DFT results

## Ca-Pd-Cd compound CaPdCd2 (Pnma)
r2SCAN results
cell volume: 357.4 Å³
number of atoms in the cell: 16

## indium vanadium oxide (In2VO5) (Pna2_1)
r2SCAN+U results
cell volume: 374.7 Å³
number of formula units Z: 4

## Cs2NbSbO6 (Fm-3m)
MACE-MPA-0 (machine-learned potential) results
cell volume (Z = 4): 581.3 Å³

## Cu6SnTeSe4S4 (Imm2)
PBEsol results
cell volume (32 atoms): 639.8 Å³
volume per atom: 19.99 Å³

## potassium scandium titanium oxide (KScTi2O6) (Amm2)
SevenNet-l3i5 (machine-learned potential) results
cell volume: 247.1 Å³
number of atoms in the cell: 20

## CuMoO4 (P-1)
r2SCAN results
cell volume (12 atoms): 193.0 Å³

## SrGa2Br5Cl (P2_12_12_1)
r2SCAN+rVV10 results
cell volume: 1058 Å³
number of atoms in the cell: 36

## lanthanum iridium germanide (La2Ir3Ge) (R-3m)
vdW-DF2 results
cell volume (hexagonal axes, Z = 3): 384.9 Å³
volume per atom: 21.39 Å³

## Zr-W-Mo compound ZrWMo (Imma)
EAM (force field) results
cell volume (12 atoms): 220.4 Å³

## MnS (P63/mmc)
r2SCAN+rVV10 results
cell volume: 67.08 Å³
number of atoms in the cell: 4

## barium scandium zirconium oxide (Ba2ScZrO6) (Fm-3m)
PBEsol results
cell volume: 579.3 Å³
number of formula units Z: 4

## potassium calcium phosphide (KCaP) (P4/nmm)
HSE06 results
cell volume (6 atoms): 188.9 Å³